First-principles data

* triclinic BaGa2GeS6 (P1, triclinic): r2SCANh unit-cell volume 235.8 Å³, number of formula units Z 1
* Cs2AuO (Pnnm): DFT-r2SCAN cell volume V (Z = 4) 486.9 Å³